Computed values

According to DFT (r2SCAN), trigonal Ca2ZnO3 [P-3m1] has a volume of the conventional unit cell of 74.13 Å³ and a number of formula units Z of 1.
At the DFT (PBE) level, orthorhombic InGa2P2As [Imm2] shows a volume of the conventional unit cell of 282.0 Å³ and a number of atoms in the cell of 12.
According to DFT (PBEsol), orthorhombic In4GaAs2Sb3 [Imm2] has a volume of the conventional unit cell of 615.7 Å³, a number of formula units Z of 2 and a volume per atom of 30.79 Å³.
At the DFT (PBEsol) level, Hg2Zn2Se3Te [Pm] shows a volume of the conventional unit cell of 215.3 Å³ and a number of formula units Z of 1.
According to DFT (r2SCAN), tetragonal La8Fe4Ti4As3N12S [P4mm] has a volume of the conventional unit cell (Z = 1) of 509.8 Å³.
According to vdW-DF-cx, triclinic Nb2Br3Cl5 [P1] has a volume of the conventional unit cell of 246.6 Å³ and a number of formula units Z of 1.
According to PET-OMAD-S (machine-learned potential), C54 TiSi2 [Fddd] has a volume of the conventional unit cell (Z = 8) of 331.0 Å³.
At the DFT (PBEsol) level, L12 Cu3Al [Pm-3m] shows a volume of the conventional unit cell of 47.78 Å³ and a number of atoms in the cell of 4.
According to PBE+D3(BJ), orthorhombic AlB7N8 [Pmm2] has a volume of the conventional unit cell of 155.3 Å³ and a number of atoms in the cell of 16.
According to DFT (r2SCAN), orthorhombic V5Ni [Cmmm] has a volume of the conventional unit cell of 153.4 Å³, a number of atoms in the cell of 12 and a volume per atom of 12.78 Å³.
According to DFT (r2SCAN), orthorhombic PrP3O9 [C222_1] has a volume of the conventional unit cell of 713.4 Å³ and a number of formula units Z of 4.
At the r2SCAN+U+rVV10 level, monoclinic TlGd2CuO4 [P2_1/m] shows a volume of the conventional unit cell (16 atoms) of 271.7 Å³ and a volume per atom of 16.98 Å³.